1. TlScAlF7 (Pm): r2SCAN+rVV10 density 4.95 g/cm³, energy above competing phases 22 meV/atom, cohesive energy 5.32 eV/atom
2. Si: the Si(001) surface with 3 Cl, 1 P and 1 Si added, structure a7e8aa: PBEsol energy from the start -1.70 eV